Simulation summary

Q: What does r²SCAN give for Y3CBi (space group Cmmm)?
A: The unit cell volume (20 atoms) is 486.6 Å³.

Q: What does PET-OMat-S (machine-learned potential) give for TaNb2CrN4 (space group R3m)?
A: The unit cell volume (hexagonal axes, Z = 3) is 250.6 Å³.